[DFT (r2SCAN)] monoclinic Au1 Ba4 Cu1 in P21/c: energy above hull = 52 meV/atom, cohesive energy = 2.83 eV/atom, states at Fermi level = 0.89 per eV per atom, unenhanced Sommerfeld coefficient = 12.66 mJ/(mol K²), density = 4.61 g/cm³, formation energy with spin-orbit coupling = -0.251 eV/atom